crystal	space group	method	result
Ta	Im-3m	PBEsol	cell volume V 35.39 Å³; number of atoms in the cell 2
InGa3PAs3	P3m1, no. 156	PBEsol	volume of the conventional unit cell 186.8 Å³; number of formula units Z 1
TaSiC2	R3m, no. 160	PBE	unit cell volume (hexagonal axes) 147.8 Å³; number of formula units Z 3
Cu2SnCl6	R-3, no. 148	HSE06+D3	conventional cell volume (hexagonal axes) 651.4 Å³; number of atoms in the cell 27; volume per atom 24.12 Å³